Q: What does DFT (r2SCAN) give for Y3GeN2 [P63/mmc]?
A: The CIE L* is 76, the CIELAB a* (+ red, − green) is -2, the CIELAB b* is 17 and the chroma in the CIE L*a*b* colour space is 17.

Task: estimate the DFT (r2SCAN) result for Sc11Rh4Ga9 [Cmmm, No. 65].
Answer: principal EFG component Vzz at the Rh site 14.8 ×10²¹ V/m² and ηQ(Rh) 0.65

Task: estimate the PET-OMAD-S (machine-learned potential) result for ZrPd2Sn [P63/mmc, No. 194].
Answer: softest optical mode frequency at q = 0 (negative if unstable) 66.41 cm-1

Task: estimate the DFT (LDA) result for SeTe [C2/m, No. 12] (remark: doubtful).
Answer: ⟨vF⟩ 7.090 10⁵ m/s

Q: What does DFT (r2SCAN) give for Ti6SnN [R-3m, No. 166]?
A: The bare intraband plasma frequency ħω_p is 2.39 eV, the minimum unscreened ħω_p over polarizations is 2.09 eV, the lowest plasmon excitation energy is 16.03 eV, the solar absorptance at zero transmittance is 43 %, the visible light transmittance of a 10 nm film is 17 % and the spectral extent of optical hyperbolicity is 0.00 eV.

Q: What does r2SCAN+D3(BJ) give for Hf4NbC2N3 [Cm]?
A: The formation energy from the elements is -1.57 eV atom⁻¹.

Task: estimate the DFT (r2SCAN) result for Ni2InSeS2 [Cc, No. 9].
Answer: elastic constant C44 17.7 GPa, elastic constant C55 18.4 GPa, elastic constant C66 32.5 GPa, elastic constant C15 9.0 GPa, elastic constant C25 -5.7 GPa and elastic constant C35 13.0 GPa

Q: What does hybrid DFT (HSE06) give for Sc5Co4In [P4/mmm, No. 123]?
A: The theoretical bandgap is 0.00 eV.

Task: estimate the DFT (r2SCAN) result for SrCuAs [P63/mmc].
Answer: number of electrons in occupied 3d states per Cu atom 9.8, mean energy of the filled copper 3d states measured from the valence band edge -3.41 eV, number of electrons in occupied 4s states per As atom 1.7, mean energy of the filled arsenic 4s states measured from the valence band edge -11.42 eV, number of electrons in occupied 4p states per As atom 4.7 and mean energy of the filled arsenic 4p states measured from the valence band edge -3.25 eV

Task: estimate the hybrid DFT (HSE06) result for InGa2AlSe6 [C2/c, No. 15].
Answer: theoretical lowest direct bandgap 1.13 eV and theoretical Eg^SOC 1.09 eV

Task: estimate the MGGAC result for ordered Zr0.5Ti0.5S2 [P-3m1, No. 164] (-2.25% biaxial strain in the (0001) plane).
Answer: theoretical lowest direct bandgap 0.966 eV

Q: What does DFT (r2SCAN) give for P2SeO7 [Pa-3, No. 205] (remark: has imaginary modes)?
A: The lowest phonon frequency ω_min (imaginary shown as negative) is -153 cm-1 and the phonon cutoff frequency is 1234 cm-1.

Task: estimate the hybrid DFT (HSE06) result for Li2BaNpF8 [C2, No. 5].
Answer: theoretical lowest direct bandgap 4.05 eV

Q: What does r2SCAN+rVV10 give for C12H14N2O6P2Zn [P-1]?
A: The shortest H–O bond length is 1.00 Å, the shortest H–C bond length is 1.08 Å, the shortest N–C bond length is 1.33 Å, the shortest P–O bond length is 1.50 Å and the shortest Zn–O bond length is 1.97 Å.

Task: estimate the r2SCAN+rVV10 result for half-Heusler YNiSb(100) (no spin).
Answer: workfunction 3.40 eV

Task: estimate the PET-OMat-S (machine-learned potential) result for ordered Mg0.8Zn0.2O [Immm, No. 71] (-3% biaxial strain in the (010) plane, other dimensions held).
Answer: ΔE vs. the undeformed cell 22.22 meV per atom and average of the two in-plane principal stresses (tension taken as positive) -13.19 GPa

Task: estimate the r2SCAN+rVV10 with HSE06 band edges result for the AlP(110) (F-43m)/CuBSe2(101) (I-42d) heterojunction.
Answer: VBO (AlP relative to CuBSe2) -1.01 eV and CBO (AlP relative to CuBSe2) -1.09 eV

Q: What does r2SCAN+rVV10 give for Th6BCl15 [Im-3m, No. 229]?
A: The number of electrons in occupied 3p states per Cl atom is 5.3 and the Cl 3p-band center vs. EF (occupied states) is -5.19 eV.

Task: estimate the r2SCAN+U result for Na3Fe2O6 [C2, No. 5].
Answer: splitting between the top valence band and the next same-spin band 0.67 eV

Task: estimate the r2SCAN+rVV10 result for CsCuMnSe3 [P21/m, No. 11].
Answer: unsigned quadrupole coupling constant (QCC) of Cu 10.7 MHz, position of the highest-frequency peak in the copper NQR spectrum 5.92 MHz, principal EFG component Vzz at the Mn site -0.85 ×10²¹ V/m², ηQ(Mn) 0.84, unsigned quadrupole coupling constant (QCC) of Mn 6.77 MHz and position of the highest-frequency peak in the manganese NQR spectrum 1.84 MHz

Q: What does r2SCAN+rVV10 with HSE06 band edges give for the SrZn2P2(0001) (P-3m1)/BaAl2O4(0001) (P6322) heterojunction?
A: The VBO (SrZn2P2 relative to BaAl2O4) is 3.16 eV and the CBO (SrZn2P2 relative to BaAl2O4) is -1.03 eV.

Task: estimate the hybrid DFT (HSE06) result for Si migration by the interstitial mechanism in CdTe [F-43m] (zinc-blende, charge 0).
Answer: ΔEm for 3D migration 0.46 eV

Task: estimate the r2SCAN+rVV10 result for simple cubic antimony.
Answer: unscreened plasma frequency 10.97 eV, vF,rms 16.9 ×10⁵ m/s and ρ0λ product 7.08 ×10⁻¹⁶ Ω m²

Q: What does DFT (r2SCAN) give for the point defect V_N^{×} in Y3N2 [R-3m, No. 166] (N-rich)?
A: The energy of formation is 4.42 eV.

Q: What does DFT (r2SCAN) give for Sc2RuPt [P4/mmm, No. 123]?
A: The mean atomic volume is 16.8 Å3/atom.

Q: What does DFT (LDA) give for Ga6P3SbAs2 [Cm, No. 8] (remark: doubtful: the gap is so narrow that the bands may be inverted)?
A: The effective mass of electrons is 0.08 m0.

Task: estimate the r2SCAN+U result for Cu(PF6)F [Imma, No. 74].
Answer: net magnetization 0.00 μ_B/atom

Q: What does r2SCAN with HSE06 band edges give for the point defect Cu_i in tetragonal rutile tin dioxide (in the growth that favours it most)?
A: The charge-state +3 formation energy (EF at the VB maximum) is -2.53 eV, the charge-state +2 formation energy (EF at the VB maximum) is -2.23 eV and the charge-state 0 formation energy (EF at the VB maximum) is 2.77 eV.

Q: What does DFT (r2SCAN) give for V [Pm-3n]?
A: The bare intraband plasma frequency ħω_p is 2.42 eV, the lowest plasmon excitation energy is 11.04 eV, the plasmonic quality factor −ε1/ε2 at 633 nm is 0.09, the solar absorptance at zero transmittance is 35 %, the visible light transmittance of a 10 nm film is 16 % and the mean imaginary part of the interband dielectric function from 800 to 2500 nm is 71.
When V (Im-3m) is measured, the plasma energy is 4.92 eV (from infrared Drude fit, optical).

Q: What does hybrid DFT (HSE06) give for the point defect As_Te in Rb2Te3 [Pnma, No. 62] (site 4c at 0.38 0.25 0.17)?
A: The (0/-1) defect level above the top of the valence band is 1.03 eV and the (0/-1) defect level below the bottom of the conduction band is 0.36 eV.

Q: What does N12 give for the point defect V_Rb^{×} (14-fold site) in Rb5NaO2Te [P4/mmm, No. 123] (36-atom cell, from the pure elements) (remark: doubtful: it includes the strain energy of another functional's geometry)?
A: The energy of formation is 1.55 eV.

Task: estimate the DFT (r2SCAN) result for La4Ni3Si [Pmm2, No. 25].
Answer: partial DOS of La 5d states at EF per eV and La atom 0.89, partial DOS of La 4f states at EF per eV and La atom 0.076, partial DOS of Ni 3d states at EF per eV and Ni atom 0.50 and partial DOS of Si 3p states at EF per eV and Si atom 0.26